Calculated properties

With r2SCAN with HSE06 band edges, we obtain for interstitial Li in zinc-blende GaAs (space group F-43m) (in the growth that favours it most) a formation energy with Fermi level at valence band top (charge +1) of -0.14 eV and a formation energy with Fermi level at valence band top (charge 0) of 1.20 eV. With r2SCAN with HSE06 band edges, we obtain for a Sb_Ge center in wurtzstannite Cu2HgGeS4 a zero phonon line (hole capture at charge 0) of 0.89 eV, a relaxation energy (hole capture at charge 0) of 0.33 eV, a mean phonon energy (hole capture at charge 0) of 28 meV, a lower bound on the Huang Rhys factor (hole capture at charge 0) of 12.0, a classical barrier to nonradiative capture (hole capture at charge 0) of 0.23 eV and an emission peak if radiative (hole capture at charge 0) of 0.56 eV.